Computed values

Crystal, Space group, Method, Result
C16H10N4, P-1, r²SCAN+rVV10, 2p-projected electron count per C site in the occupied bands 2.7; C 2p-band center vs. VBM (occupied states) -5.67 eV; 1s-projected electron count per H site in the occupied bands 0.6; H 1s-band center vs. VBM (occupied states) -7.07 eV; 2p-projected electron count per N site in the occupied bands 3.6; N 2p-band center vs. VBM (occupied states) -5.47 eV
Ba2Ir2Ge2B, C2/m, r²SCAN, 5p-projected electron count per Ba site in the occupied bands 6.0; occupied Ba 5p band centre relative to EF -13.77 eV; 5d-projected electron count per Ir site in the occupied bands 8.0; occupied Ir 5d band centre relative to EF -3.37 eV; 4s-projected electron count per Ge site in the occupied bands 1.6; occupied Ge 4s band centre relative to EF -8.73 eV
Pr3Ni13B2, P6/mmm, r²SCAN, 5d-projected electron count per Pr site in the occupied bands 2.5; occupied Pr 5d band centre relative to EF -2.94 eV; 3d-projected electron count per Ni site in the occupied bands 8.8; occupied Ni 3d band centre relative to EF -2.00 eV; 2p-projected electron count per B site in the occupied bands 2.6; occupied B 2p band centre relative to EF -4.28 eV
NaInTaCl6, P-31c, r²SCAN+rVV10, 5s-projected electron count per In site in the occupied bands 1.9; In 5s-band center vs. VBM (occupied states) -3.49 eV; 5p-projected electron count per In site in the occupied bands 0.7; 5d-projected electron count per Ta site in the occupied bands 3.2; 3p-projected electron count per Cl site in the occupied bands 5.4; Cl 3p-band center vs. VBM (occupied states) -4.72 eV
InGa2Sn, Cmcm, r²SCAN, 4p-projected electron count per Ga site in the occupied bands 1.9; occupied Ga 4p band centre relative to EF -3.93 eV; 5s-projected electron count per Sn site in the occupied bands 1.4; occupied Sn 5s band centre relative to EF -6.84 eV; 5p-projected electron count per Sn site in the occupied bands 2.4; occupied Sn 5p band centre relative to EF -3.35 eV
Nb3Fe8Sn, P3m1, r²SCAN, 5p-projected electron count per Sn site in the occupied bands 3.2; occupied Sn 5p band centre relative to EF -4.07 eV
LaCeMg2Hg4, R-3m, r²SCAN, 4f-projected electron count per Ce site in the occupied bands 1.2; occupied Ce 4f band centre relative to EF -0.59 eV; 5d-projected electron count per Hg site in the occupied bands 9.9; occupied Hg 5d band centre relative to EF -7.77 eV
RuC4O4I2, C2/c, r²SCAN+rVV10, 5p-projected electron count per I site in the occupied bands 5.4; I 5p-band center vs. VBM (occupied states) -0.82 eV